With r2SCAN, we obtain for NbNi9Al2 (P4/mmm, tetragonal) (remark: metallic, and in good metals electrons carry most of the heat) a B/G of 2.04, a speed of sound (longitudinal) of 6.51 km/s, a shear sound velocity of 3.54 km/s, a mean sound velocity vm of 3.95 km/s, a Debye temperature of 524 K and a minimum lattice thermal conductivity κ_min of 1.5 W m⁻¹ K⁻¹. With r2SCAN, we obtain for Ag2RuF6 (P42/mnm, tetragonal) a number of 4d electrons per silver atom in filled states of 9.9, a band center ε_4d − E_VBM of occupied Ag states of -1.62 eV, a number of 4d electrons per ruthenium atom in filled states of 5.6, a band center ε_4d − E_VBM of occupied Ru states of -4.00 eV, a number of 2p electrons per fluorine atom in filled states of 5.6 and a band center ε_2p − E_VBM of occupied F states of -5.21 eV. Calculations on the (131) surface of Y5ZrN6 (C2/m) with r2SCAN yield a surface energy γ of 1.21 J/m². With revTPSS, we obtain for K2TiRuO6 (Amm2, orthorhombic) a density of states within about 0.2 eV of the Fermi energy of 0.245 states/eV per atom. With r2SCAN+rVV10, we obtain for the (010) facet of ScInAl2N4 (C2/m, monoclinic) (6.1 Å thick layer) an E_vac − E_CBM of 3.56 eV. With r2SCAN, we obtain for ScTi2SnN (P4/mmm) a NN Ti–N separation of 2.09 Å, a NN Sc–N separation of 2.26 Å and a NN Sc–Sn separation of 2.95 Å. Calculations on TiN(001) on top of LaAlO3(10−10) (rhombohedral perovskite type) with r2SCAN+rVV10 (remark: this method failed a lab check: a work of adhesion's change between two substrates) yield a reversible work per unit area to separate the interface into two free surfaces of 1.01 J/m², a Wad (capped at 2γ_metal) of 1.01 J/m² and a wetting angle θ of 116 °. Calculations on SrTa2O6 (P4/mmm) (at 600 K) with r2SCAN yield a phonon thermal conductivity (κph) of 4.3 W m⁻¹ K⁻¹, a lattice thermal conductivity without isotope scattering of 4.3 W m⁻¹ K⁻¹, a lattice contribution to the thermal conductivity with 100 nm grains of 3.9 W m⁻¹ K⁻¹, a thermal diffusivity due to phonons of 1.5 mm²/s, a CV/V of 2.81 MJ/(m³ K) and a heat-capacity-weighted anharmonic linewidth (% of frequency) of 6.6. Calculations on CuGa3As2Te2 (P-4m2) (at 300 K) with r2SCAN+rVV10 yield a κL along a of 16 W m⁻¹ K⁻¹, a b-axis lattice thermal conductivity of 16 W m⁻¹ K⁻¹ and a κ_lat (c axis) of 9.8 W m⁻¹ K⁻¹. Calculations on C4H6O (C2/c, monoclinic) with rVV10 yield a formation enthalpy of -0.24 eV per atom. Calculations on KGdGeS4 (P21, monoclinic) with r2SCAN+rVV10 yield an elastic tensor component C11 of 77.6 GPa, an elastic tensor component C12 of 15.3 GPa, an elastic tensor component C13 of 13.8 GPa, an elastic tensor component C22 of 70.5 GPa, an elastic tensor component C23 of 10.4 GPa and an elastic tensor component C33 of 42.8 GPa. With r2SCAN, we obtain for Ag2InGaBr4I4 (P1, triclinic) a mean interatomic distance between indium and its 4 nearest neighbouring atoms of 2.640 Å.